When SiSnO4 in Cmmm, orthorhombic is calculated with PET-MAD-S 1.6 (machine-learned potential), the conventional cell volume is 118.5 Å³ and the number of formula units Z is 2. We ran HSE on MgCd3Zn2S6 in Cm, monoclinic and found that its unit cell volume is 554.0 Å³ and its number of formula units Z is 2. When AsOBr in P4/nmm, tetragonal is calculated with HSE06+D3(BJ), the unit cell volume (6 atoms) is 100.8 Å³ and the volume per atom is 16.79 Å³. We ran PBE+D3(BJ) on ordered Al0.75In0.25P in P-43m, cubic and found that its unit cell volume is 173.8 Å³ and its number of atoms in the cell is 8. We ran WC on CsTlO2 in R-3m and found that its conventional cell volume (hexagonal axes) is 217.8 Å³ and its number of formula units Z is 3. When SnGe5SSe5 in Pm, monoclinic is calculated with SCAN+rVV10, the unit cell volume is 276.0 Å³ and the number of formula units Z is 1. We ran rVV10 on ordered MoSe0.5Te1.5 in P3m1, trigonal and found that its conventional cell volume (12 atoms) is 302.2 Å³ and its volume per atom is 25.18 Å³. When PbMgSSe in P3m1, trigonal is calculated with GGA-PBE, the conventional cell volume (4 atoms) is 125.2 Å³ and the volume per atom is 31.29 Å³. We ran r²SCAN on TaRu2Zn in P4/mmm, tetragonal and found that its volume of the unit cell (Z = 1) is 57.76 Å³. We ran SevenNet-l3i5+D3(BJ) (machine-learned potential) on CsSnS3 in P-1 (remark: doubtful: it relaxed to a cell whose proportions differ from the given one's by over 8%) and found that its unit cell volume (10 atoms) is 315.4 Å³. We ran GGA-PBEsol on antimony(III) fluoride in Ama2, orthorhombic and found that its volume of the conventional unit cell (Z = 4) is 260.2 Å³ and its volume per atom is 16.26 Å³. When Ta4InC2 in Cmcm, orthorhombic is calculated with r²SCAN, the conventional cell volume (28 atoms) is 410.8 Å³. When Sr2GeO4 in Fddd is calculated with GGA-PBEsol, the volume of the conventional unit cell (Z = 8) is 886.4 Å³. We ran r2SCAN+rVV10 on indium monobismuthide in P4/nmm, tetragonal and found that its unit cell volume (Z = 2) is 122.1 Å³ and its volume per atom is 30.53 Å³. We ran r²SCAN on KGeON in Pca21, orthorhombic and found that its unit cell volume is 242.6 Å³, its number of formula units Z is 4 and its volume per atom is 15.16 Å³. We ran GGA-PBEsol on Ru3Ir in Imm2 and found that its unit cell volume is 107.8 Å³ and its number of atoms in the cell is 8. When RbKAu2Te2 in Pmma is calculated with r²SCAN, the unit-cell volume is 428.3 Å³, the number of formula units Z is 2 and the volume per atom is 35.69 Å³. We ran r²SCAN on L12 Ni3Pt in Pm-3m and found that its unit cell volume (4 atoms) is 47.59 Å³. When Fe6Mn2Co in R-3, rhombohedral is calculated with PET-OMat-S (machine-learned potential), the conventional cell volume (hexagonal axes) is 305.1 Å³ and the number of formula units Z is 3. When WSeO6 in P312, trigonal is calculated with r²SCAN, the unit-cell volume (8 atoms) is 81.33 Å³. When Sc2Rh5ZnSi2 in P4/mbm, tetragonal is calculated with r²SCAN, the volume of the unit cell (20 atoms) is 297.4 Å³. When CuZnAlAs2 in Pmmm, orthorhombic is calculated with GGA-PBE, the unit cell volume is 100.7 Å³ and the number of formula units Z is 1. When CdThI6 in P-31m, trigonal is calculated with r2SCAN+rVV10, the unit-cell volume is 342.2 Å³, the number of formula units Z is 1 and the volume per atom is 42.78 Å³. We ran PET-OMat-S (machine-learned potential) on Sr2Mg3Ga in R-3m, rhombohedral and found that its volume of the unit cell (hexagonal axes) is 523.1 Å³ and its number of formula units Z is 3. When TaNbC2 in P-1, triclinic is calculated with PET-OMAD-S (machine-learned potential), the unit cell volume is 87.91 Å³ and the number of formula units Z is 2. We ran SevenNet-l3i5 (machine-learned potential) on ordered Si0.5Ge0.5S2 in I-4, tetragonal and found that its cell volume V (12 atoms) is 291.9 Å³ and its volume per atom is 24.32 Å³. When YMg2Cr3S8 in R-3m, rhombohedral is calculated with r²SCAN, the unit cell volume (hexagonal axes) is 849.7 Å³ and the number of atoms in the cell is 42. We ran r2SCAN+rVV10 on CuCd2GaTe4 in I-4, tetragonal and found that its cell volume is 489.0 Å³, its number of atoms in the cell is 16 and its volume per atom is 30.56 Å³. We ran r2SCAN+rVV10 on Sr4P in Fdd2 and found that its conventional cell volume is 1807 Å³ and its number of atoms in the cell is 40. We ran r2SCAN+U on Pb2MnO6 in P312, trigonal and found that its conventional cell volume is 110.1 Å³ and its number of atoms in the cell is 9. When AgAl4 in I4/m, tetragonal is calculated with r²SCAN, the unit-cell volume is 163.8 Å³ and the number of formula units Z is 2. We ran r²SCAN on HfTaP in Pnma and found that its volume of the unit cell is 199.3 Å³ and its number of formula units Z is 4.